Within r²SCAN, CaZn2As2 (No. 164) is found to have a conventional cell volume (5 atoms) of 104.0 Å³ and a volume per atom of 20.81 Å³.
Sn2TeSeO10 (No. 5) was studied in MACE-MPA-0 (machine-learned potential), where its unit cell volume (Z = 2) equals 445.7 Å³.
β-gallium sesquiselenide (No. 9) was studied in PBEsol, where its unit cell volume equals 489.3 Å³, its number of atoms in the cell equals 20 and its volume per atom equals 24.47 Å³.
Within r²SCAN, LiNbRhGa (No. 216) is found to have a unit cell volume of 226.9 Å³, a number of atoms in the cell of 16 and a volume per atom of 14.18 Å³.
W2Mo (No. 69) was studied in SevenNet-0 (machine-learned potential), where its unit-cell volume equals 193.6 Å³, its number of atoms in the cell equals 12 and its volume per atom equals 16.14 Å³.
Within revPBE, TiW2 (No. 139) is found to have a unit cell volume of 97.89 Å³ and a number of atoms in the cell of 6.
Lu2PbF2 (R-3m) was studied in r²SCAN+rVV10, where its conventional cell volume (hexagonal axes, 15 atoms) equals 290.7 Å³ and its volume per atom equals 19.38 Å³.
Within LDA, Pb3Si (No. 51) is found to have a volume of the conventional unit cell (8 atoms) of 258.0 Å³.
Within r²SCAN, MgPtMoO6 (Pna21) is found to have a unit cell volume of 397.8 Å³ and a number of atoms in the cell of 36.
Within SOGGA11-X, Sr2CaSnO (P4/mmm) is found to have a cell volume of 129.0 Å³ and a number of atoms in the cell of 5.
Hf3O (No. 182) was studied in PBEsol, where its unit cell volume (8 atoms) equals 133.2 Å³ and its volume per atom equals 16.65 Å³.
Within LDA+SOC, UNi4Zn (No. 216) is found to have a unit cell volume of 301.0 Å³ and a number of formula units Z of 4.
KSc3S5 (No. 11) was studied in r²SCAN+rVV10, where its unit cell volume (Z = 2) equals 407.0 Å³.
Within MACE-MPA-0 (machine-learned potential), Na2YScSe2S2 (No. 10) is found to have a volume of the conventional unit cell (8 atoms) of 188.1 Å³.
Li3AgCd2Ge2Se6Te2 (P1) was studied in PET-OMat-S (machine-learned potential), where its unit-cell volume (16 atoms) equals 436.2 Å³.
Li2BaSnS4 (No. 121) was studied in PBE, where its cell volume equals 388.5 Å³ and its number of formula units Z equals 2.